Within MACE-MPA-0 (machine-learned potential), HfV3O8 (space group P-4m2) is found to have a cell volume V of 119.4 Å³ and a number of atoms in the cell of 12. Within rVV10, CuSF (space group C2/m) is found to have a volume of the unit cell of 185.0 Å³ and a number of formula units Z of 4. Within DFT (r2SCAN), La3HfP4 (space group Cmmm) is found to have a volume of the unit cell (16 atoms) of 397.3 Å³. TaMn2S6 (space group C2/m) was studied in r²SCAN+rVV10, where its unit cell volume (Z = 2) equals 336.8 Å³. TiMo2C3 (space group P-6m2) was studied in SevenNet-l3i5 (machine-learned potential), where its unit cell volume (12 atoms) equals 125.2 Å³. Ca3Pd3Au (space group Cmcm) was studied in DFT (r2SCAN), where its volume of the unit cell equals 623.0 Å³ and its number of atoms in the cell equals 28. InGe2Te (space group P-3m1) was studied in r²SCAN+rVV10, where its volume of the unit cell equals 230.5 Å³, its number of formula units Z equals 2 and its volume per atom equals 28.81 Å³. Within DFT-PBEsol, SnSi7C8 (space group P3m1) is found to have a unit-cell volume of 175.8 Å³ and a number of atoms in the cell of 16. Within AM05, VMo2W3 (space group P4/mmm) is found to have a cell volume V (Z = 1) of 90.22 Å³. wurtzite indium phosphide was studied in DFT-PBEsol, where its cell volume (4 atoms) equals 101.5 Å³. PrIrTe (space group F-43m) was studied in r²SCAN+rVV10, where its cell volume equals 298.8 Å³ and its number of formula units Z equals 4. Cr3W6Re2 (space group C2/m) was studied in DFT (r2SCAN), where its conventional cell volume (Z = 2) equals 321.7 Å³. Within r²SCAN-L, IrCu2 (space group Immm) is found to have a volume of the conventional unit cell of 77.63 Å³ and a number of atoms in the cell of 6. Within DFT-PBEsol, Ni2Ge (dinickel germanide) (space group P6_3/mmc) is found to have a cell volume of 68.44 Å³ and a number of formula units Z of 2. NiGeO3 (space group R-3) was studied in r²SCAN+rVV10, where its unit cell volume (hexagonal axes, Z = 6) equals 285.3 Å³ and its volume per atom equals 9.511 Å³. Within HSEsol, Hf3Ti7O20 (space group P2/c) is found to have a unit cell volume of 609.6 Å³ and a number of atoms in the cell of 60. Bi2SSe2 (space group C2/m) was studied in r²SCAN+D3(BJ)-ATM+SOC, where its volume of the conventional unit cell (10 atoms) equals 280.3 Å³. WAs2 (tungsten diarsenide) (space group I4/mmm) was studied in DFT-PBE, where its cell volume V (Z = 2) equals 113.8 Å³ and its volume per atom equals 18.96 Å³. Within DFT (r2SCAN), MgLaAu4Zn2 (space group R-3m) is found to have a unit cell volume (hexagonal axes, 24 atoms) of 468.9 Å³. V5SeS3 (space group Cm) was studied in MACE-MPA-0 (machine-learned potential), where its cell volume equals 260.4 Å³ and its number of formula units Z equals 2. Within DFT-PBEsol, BaFe2SnO6 (space group R32) is found to have a unit cell volume (hexagonal axes, Z = 3) of 338.6 Å³. Within DFT-PBEsol, wurtzite aluminum phosphide is found to have a volume of the conventional unit cell (Z = 2) of 82.09 Å³ and a volume per atom of 20.52 Å³. Within PET-OMat-S+D3(BJ) (machine-learned potential), Hf3ZrS8 (space group C2/m) is found to have a unit cell volume of 516.0 Å³ and a number of formula units Z of 2. Hg2MoO4 (mercurous molybdate) (space group C2/c) was studied in DFT (r2SCAN), where its conventional cell volume equals 560.0 Å³ and its number of formula units Z equals 4. FeVO4 (iron vanadate) (space group Immm) was studied in DFT-PBE, where its unit cell volume (Z = 2) equals 113.9 Å³. Within revPBE, Ba2YGaTe5 (space group Cmc2_1) is found to have a unit cell volume (Z = 4) of 1368 Å³ and a volume per atom of 38.01 Å³. Within MACE-MPA-0 (machine-learned potential), LaScOTe2 (space group P4/nmm) is found to have a unit cell volume of 259.5 Å³ and a number of atoms in the cell of 10. Within SCAN+rVV10, TiGe2 (titanium digermanide) (space group I4/mmm) is found to have a cell volume of 94.11 Å³ and a number of atoms in the cell of 6. Ca3BiCl3 (space group Pm-3m) was studied in DFT (r2SCAN), where its unit cell volume equals 216.4 Å³, its number of formula units Z equals 1 and its volume per atom equals 30.92 Å³. Within DFT-PBEsol, NbVO5 (space group Cm) is found to have a volume of the conventional unit cell (Z = 2) of 181.6 Å³. Within DFT (r2SCAN), Ca4Ti3SnSi4O20 (space group P-1) is found to have a unit cell volume of 374.1 Å³ and a number of formula units Z of 1. Within r²SCAN+U, MnPdAc2O6 (space group R-3) is found to have a unit-cell volume (hexagonal axes, 30 atoms) of 392.1 Å³.